| formula | symmetry | system | method | remark | result |
|---|---|---|---|---|---|
| Pt6 Rh2 Ru1 | C2/m, No. 12 | (010) surface, 3.9 Å thin film | r2SCAN+SOC | - | N(E) within ~0.2 eV of E_F 1.628 states/eV per atom |
| LaAc4Pt4 | C2/m | - | DFT (r2SCAN) | - | volumetric mass density 11.34 g/cm^3; E_compound − E_competing phases 61 meV per atom; atomisation energy per atom 5.64 eV per atom; D(E_F) 0.74 per eV per atom |
| Rh1 Sb2 Y1 | P4/nmm, No. 129 | - | DFT (r2SCAN) | - | width of the energy range where the principal components of Re ε differ in sign 0.00 eV; average imaginary part of the interband relative permittivity (800–2500 nm) 44 |
| NdGa2 (0001) on a gallium phosphide (110) substrate | - | - | r2SCAN+rVV10 with HSE06 band edges | this method failed a lab check: a barrier's change between two metals on one substrate; 4f levels left out | n-type barrier height 1.70 eV; p-type barrier height 0.51 eV |
| In1 La1 N5 Sc3 | P1, No. 1 | - | DFT (r2SCAN) | - | volume per atom 13.5 Å^3/atom |
| Ge1 O8 Zr3 | I-42m, No. 121 | Ca substitutional on Zr (8-fold site), substituted fraction x = 1/6 | DFT (PBEsol) | - | net magnetic moment of the simulation cell (spin only) 2 μB; largest local spin magnetic moment μ_spin 0.187 μB |
| O7 Sr1 Ti2 Zn2 | Imm2, No. 44 | - | DFT (r2SCAN) | - | stiffness coefficient c44 55.8 GPa; stiffness coefficient c55 54.5 GPa; stiffness coefficient c66 82.3 GPa |
| BaY3(BO3)4 | R32 | - | DFT (r2SCAN) | - | nearest-neighbour bond length d(B–O) 1.36 Å; nearest-neighbour bond length d(Y–O) 2.20 Å; nearest-neighbour bond length d(Ba–O) 2.69 Å |
| Ca1 Ge2 Rh1 | Immm, No. 71 | - | DFT (r2SCAN) | - | EFG V_zz (Rh) -6.78 ×10²¹ V/m²; Rh-site field-gradient asymmetry parameter 0.36 |
| Ni2 P2 Tb1 | I4/mmm, No. 139 | - | DFT (r2SCAN) | - | N(E_F) 0.31 per eV per atom |
| Cu1 Ge2 Mg3 Y3 | P-62m, No. 189 | - | DFT (r2SCAN) | - | Ge quadrupolar coupling constant C_Q (absolute value) 24.2 MHz; position of the highest-frequency peak in the germanium NQR spectrum 4.03 MHz |
| Li2BrI | P4/mmm | - | DFT (PBEsol) | - | second-order elastic constant C33 48.80 GPa; second-order elastic constant C44 15.80 GPa; Poisson's ratio (Voigt–Reuss–Hill average) 0.236; longitudinal wave velocity of the polycrystalline aggregate 3.454 km s⁻¹; v_t (polycrystal) 2.030 km s⁻¹; elastic Debye temperature θ_D 235.0 K |
| ThMn2Ge2 | I4/mmm | - | DFT (r2SCAN) | - | B_0 98 GPa |
| Rh2CdGe | P4/mmm | - | DFT (r2SCAN) | - | B_0 169 GPa |
| Ag1 La1 S1 Te1 | R-3m, No. 166 | - | r2SCAN+rVV10 | - | volume per atom 27.7 Å^3/atom |
| ilmenite-type LN | R-3, No. 148 | - | DFT (r2SCAN) | - | mean onsite force constant of the lithium atoms 31 N/m; mean onsite force constant of the niobium atoms 564 N/m; mean onsite force constant of the oxygen atoms 224 N/m |
| Fe1 Ni1 O6 Te1 | P4_2nm, No. 102 | - | r2SCAN+U | - | energy separation to the next valence band of the same spin 0.00 eV |
| Ag5 N1 O1 P1 Sb1 | P1, No. 1 | - | r2SCAN+rVV10 | - | formation energy from the elements -0.40 eV per atom |
| Ga1 P1 S1 Zn1 | R3m, No. 160 | - | BSE on r2SCAN | - | X-ray linear dichroism (XLD) at the phosphorus K edge 0.15 Mb; redshift of the first phosphorus K-edge peak from the conduction band onset by the Bethe-Salpeter equation -0.7 eV |
| F6 H2 Mn1 | C2/c, No. 15 | - | r2SCAN+U+rVV10 shifted to the HSE06 gap | - | threshold energy for direct absorption of 1 per micrometer 4.49 eV; calculated energy difference ΔE (absorption onset minus band gap) 0.03 eV; threshold energy for direct absorption of 10 per micrometer 6.08 eV; α_direct at λ = 589 nm 0.00 per μm; photovoltaic efficiency limit of a 0.5 μm film from direct optical transitions 0.0 % |
| Hg2 In3 Li3 Se8 | P-4, No. 81 | - | SevenNet-0 (machine-learned potential) | - | formation energy from the elements -0.71 eV per atom |
| Bi1 Ca1 I6 K1 | P312, No. 149 | (0001) plane strained biaxially by -0.8% | DFT (r2SCAN) | - | lowest zone-center optical phonon frequency (negative if imaginary) 19.57 cm^-1; mean electronic dielectric constant ε_∞ 3.857; polarization-averaged long-wavelength refractive index 1.964; birefringence (n_e − n_o) -0.135 |
| crystalline Ta3ZrN4 gate on amorphous hafnium oxide, with 7 O/nm² at the interface | - | - | r2SCAN with HSE06 band edges | a learned potential made the glass; doubtful | p-type barrier height 3.354 eV |
| zinc-blende ZnSe | F-43m | Hf on Zn's site | r2SCAN with HSE06 band edges | further charges may be stable | no-phonon line energy for hole trapping by the defect in charge state +1 1.60 eV; structural relaxation energy after a defect of charge +1 captures a hole 0.28 eV; mean phonon energy ħω for hole capture at q = +1 24 meV; Huang–Rhys factor (lower bound) for hole capture in the +1 charge state 11.4; classical NMP hole-capture barrier (initial charge state +1) 1.58 eV; E_em (radiative h⁺ capture, initial charge +1) 1.32 eV |
| Ag3 In1 Mg5 | P6_3/mcm, No. 193 | - | DFT (r2SCAN) | - | orbital-resolved DOS at E_F for Ag 4d (eV⁻¹ per Ag atom) 0.023; orbital-resolved DOS at E_F for In 5s (eV⁻¹ per In atom) 0.11; orbital-resolved DOS at E_F for In 5p (eV⁻¹ per In atom) 0.31 |
| Nb1 Rh1 Zn2 | Pmmn, No. 59 | - | DFT (r2SCAN) | - | orbital-resolved DOS at E_F for Nb 4d (eV⁻¹ per Nb atom) 0.65; orbital-resolved DOS at E_F for Rh 4d (eV⁻¹ per Rh atom) 0.19; orbital-resolved DOS at E_F for Zn 3d (eV⁻¹ per Zn atom) 0.010 |
| Tl2MnGeSe4 | I-42m | - | r2SCAN+rVV10 | - | Mn-projected spin moment magnitude from a calculation with spin-orbit coupling 4.30 μB |
| Ba2CrNbO6 | Fm-3m | +1.6% uniaxial strain along [111], other dimensions held | DFT (PBEsol) | not the ground state | average distance from each atom to its closest neighbor 2.169 Å; shortest Ba–neighbor distance in the first coordination shell 2.824 Å; longest Ba bond length in the first coordination shell 2.857 Å |
| Ba1 O10 Sc2 Si3 | P2_1/m, No. 11 | N substitutional on O, 4f site at (0.46, 0.14, 0.17) | r2SCAN with HSE06 band edges | further charges may be stable | E_ZPL (electron capture, initial charge 0) 4.34 eV; structural relaxation energy after a defect of charge 0 captures an electron 1.33 eV; average vibrational quantum for electron capture by a centre of charge 0 84 meV; Huang–Rhys factor (lower bound) for electron capture in the 0 charge state 15.8; luminescence band maximum for radiative capture of an electron by the defect with charge 0 3.01 eV |
| In1 Ni2 U1 | Fm-3m, No. 225 | - | DFT (r2SCAN) | - | volume per atom 16.6 Å^3/atom |
| Al9 Ca2 Rh3 | C2/c, No. 15 | - | DFT (r2SCAN) | - | mean Bader effective charge Q_B of Ca 1.29 e; mean Bader effective charge Q_B of Rh -4.09 e; mean Bader effective charge Q_B of Al 1.08 e |
| C18H15Cl2NO3 | P-1, No. 2 | - | r2SCAN+rVV10 | - | formation energy relative to the convex hull 297 meV per atom; atomisation energy per atom 5.00 eV per atom; volumetric mass density 1.49 g/cm^3 |